According to r2SCAN meta-GGA, C$_{5}$MoReW$_{3}$ [Pm] has a unit cell volume (10 atoms) of 102.9 Å³.

At the r2SCAN meta-GGA level, Ta$_{5}$W$_{3}$ [P2/m] shows a cell volume V (8 atoms) of 137.5 Å³.

At the DFT (PBE) level, HfSi$_{2}$V [Cmmm] shows a volume of the unit cell (Z = 2) of 122.0 Å³.

According to r2SCAN meta-GGA, O$_{4}$Rb$_{3}$Tc [I$\bar{4}$2m] has a unit cell volume of 336.1 Å³ and a number of atoms in the cell of 16.

At the PET-MAD-S 1.6+D3(BJ) (machine-learned potential) level, S$_{6}$TiZr [Pm] shows a unit cell volume (8 atoms) of 157.1 Å³.

At the DFT (PBEsol) level, CSn$_{4}$ [I4$_{1}$/amd] shows a unit-cell volume (20 atoms) of 526.5 Å³ and a volume per atom of 26.32 Å³.

According to CHGNet 0.3.0 (machine-learned potential), GaBAs2 [P3m1] has a unit cell volume (8 atoms) of 144.8 Å³ and a volume per atom of 18.10 Å³.

According to HSE06 hybrid DFT, Ge$_{3}$O$_{16}$SiTi$_{4}$ [P$\bar{4}$2m] has a unit cell volume of 255.6 Å³, a number of formula units Z of 1 and a volume per atom of 10.65 Å³.

At the DFT (PBEsol) level, AlAs$_{2}$Ga [P3m1] shows a unit cell volume (4 atoms) of 91.29 Å³.

According to SevenNet-l3i5 (machine-learned potential), HgO$_{6}$Ta$_{2}$ [P4$_{2}$/mnm] has a conventional cell volume of 237.1 Å³ and a number of formula units Z of 2.

According to r2SCAN meta-GGA, Ge$_{8}$Ir$_{6}$MoW [R3] has a unit-cell volume (hexagonal axes) of 742.8 Å³ and a number of formula units Z of 3.

According to revPBE+D3, CaTe2O5 [P21/c] has a cell volume of 532.5 Å³, a number of formula units Z of 4 and a volume per atom of 16.64 Å³.

According to DFT (PBE), CuCoMnNi [P4mm] has a volume of the conventional unit cell of 45.72 Å³, a number of atoms in the cell of 4 and a volume per atom of 11.43 Å³.

According to r2SCAN meta-GGA, NbPdTi [P$\bar{3}$m1] has a cell volume of 96.42 Å³ and a number of atoms in the cell of 6.

At the DFT (PBE) level, MgAl2 [Fd-3m] shows a volume of the conventional unit cell of 454.9 Å³ and a number of atoms in the cell of 24.

At the r2SCAN meta-GGA level, Al$_{3}$B$_{4}$O$_{12}$Tm [R32] shows a volume of the conventional unit cell (hexagonal axes) of 534.0 Å³ and a number of atoms in the cell of 60.

According to MACE-MPA-0 (machine-learned potential), MoNbW$_{3}$ [Fmm2] has a unit cell volume of 327.7 Å³, a number of formula units Z of 4 and a volume per atom of 16.39 Å³.

At the PET-OMat-S (machine-learned potential) level, Al$_{4}$GaN$_{6}$Sc [Cm] shows a conventional cell volume (24 atoms) of 273.4 Å³.

At the DFT-LDA level, AlGa$_{2}$In$_{3}$N$_{6}$ [P31m] shows a volume of the unit cell of 154.1 Å³, a number of formula units Z of 1 and a volume per atom of 12.84 Å³.

At the r2SCAN+U level, BCoO$_{5}$Ru [P2$_{1}$/c] shows a unit cell volume of 309.8 Å³ and a number of atoms in the cell of 32.

According to r2SCAN meta-GGA, KLaYMnO5 [Imm2] has a unit cell volume of 259.6 Å³, a number of atoms in the cell of 18 and a volume per atom of 14.42 Å³.

At the SevenNet-l3i5 (machine-learned potential) level, AgAlTe2 [Amm2] shows a unit-cell volume (32 atoms) of 1021 Å³ and a volume per atom of 31.91 Å³.

At the r2SCAN meta-GGA level, Pt shows a cell volume V (4 atoms) of 61.31 Å³.

At the PBE+D3(BJ) level, MgO$_{2}$Sn [P4mm] shows a unit-cell volume of 68.38 Å³ and a number of atoms in the cell of 4.